## ordered Hf1.5Zr1.5In (Pmmm, no. 47)
r2SCAN results
zz component of the In electric-field-gradient tensor in its principal axis system: -0.71 ×10²¹ V/m²
EFG asymmetry (In): 0.93
In quadrupolar coupling magnitude: 13.2 MHz
highest ν_NQR(In): 2.04 MHz

## ZnPd2AuO6 (Cmmm)
r2SCAN results
zz component of the Zn electric-field-gradient tensor in its principal axis system: 5.72 ×10²¹ V/m²
EFG asymmetry (Zn): 0.32
Zn quadrupolar coupling magnitude: 16.9 MHz
highest ν_NQR(Zn): 4.96 MHz

## GaNi3Y2Ge4 (P-4m2, no. 115)
r2SCAN results
zz component of the Y electric-field-gradient tensor in its principal axis system: 4.27 ×10²¹ V/m²
EFG asymmetry (Y): 0.29
zz component of the Ga electric-field-gradient tensor in its principal axis system: -2.86 ×10²¹ V/m²
EFG asymmetry (Ga): 0.00
Ga quadrupolar coupling magnitude: 11.8 MHz
highest ν_NQR(Ga): 5.91 MHz

## YErO2Te (P21/m, no. 11)
r2SCAN results
zz component of the Y electric-field-gradient tensor in its principal axis system: 6.04 ×10²¹ V/m²
EFG asymmetry (Y): 0.26
zz component of the Te electric-field-gradient tensor in its principal axis system: 5.04 ×10²¹ V/m²
EFG asymmetry (Te): 0.76

## GaZrHf2 (P4/mmm, no. 123)
r2SCAN results
zz component of the Hf electric-field-gradient tensor in its principal axis system: -9.25 ×10²¹ V/m²
EFG asymmetry (Hf): 0.13
Hf quadrupolar coupling magnitude: 753 MHz
highest ν_NQR(Hf): 161 MHz
zz component of the Zr electric-field-gradient tensor in its principal axis system: -2.36 ×10²¹ V/m²
EFG asymmetry (Zr): 0.00

## VMnCoIr (Pmmm)
r2SCAN results
zz component of the Co electric-field-gradient tensor in its principal axis system: 2.21 ×10²¹ V/m²
EFG asymmetry (Co): 0.32
Co quadrupolar coupling magnitude: 22.5 MHz
highest ν_NQR(Co): 4.77 MHz

## AlGaPd2Sr (P4/nmm, no. 129)
r2SCAN results
zz component of the Sr electric-field-gradient tensor in its principal axis system: 0.73 ×10²¹ V/m²
EFG asymmetry (Sr): 0.00
Sr quadrupolar coupling magnitude: 5.36 MHz
highest ν_NQR(Sr): 0.893 MHz
zz component of the Ga electric-field-gradient tensor in its principal axis system: 0.82 ×10²¹ V/m²
EFG asymmetry (Ga): 0.00

## YBa2GeSe5 (Cmc21, no. 36)
r2SCAN+rVV10 results
zz component of the Y electric-field-gradient tensor in its principal axis system: 4.21 ×10²¹ V/m²
EFG asymmetry (Y): 0.70
zz component of the Ge electric-field-gradient tensor in its principal axis system: -8.23 ×10²¹ V/m²
EFG asymmetry (Ge): 0.66
Ge quadrupolar coupling magnitude: 39.0 MHz
highest ν_NQR(Ge): 6.26 MHz